Computed values

Zn3MnO4 (P-43m), temperature: 300 by r²SCAN+U => relative weight of four-phonon processes in the scattering of heat-conducting phonons at 300 K (r2SCAN+U Boltzmann transport) 15.6 %, r2SCAN+U BTE phonon MFP at 50% thermal conductivity accumulation at 300 K 97.6 nm, Δκ_lat/κ_lat on full isotopic enrichment of every element (r2SCAN+U, 300 K) 6.6 %
LiBaAlV2Si3O12 (P21), temperature: 300 by r²SCAN+U => relative weight of four-phonon processes in the scattering of heat-conducting phonons at 300 K (r2SCAN+U Boltzmann transport) 15.9 %, r2SCAN+U BTE phonon MFP at 50% thermal conductivity accumulation at 300 K 3.8 nm
CuPd2O3 (Cccm), temperature: 300 by r²SCAN+U => relative weight of four-phonon processes in the scattering of heat-conducting phonons at 300 K (r2SCAN+U Boltzmann transport) 10.3 %, r2SCAN+U BTE phonon MFP at 50% thermal conductivity accumulation at 300 K 184.2 nm, Δκ_lat/κ_lat on full isotopic enrichment of every element (r2SCAN+U, 300 K) 7.0 %